Rb4LiSn8TeBr19 (P2) was studied in HSEsol, where its unit-cell volume (33 atoms) equals 1041 Å³.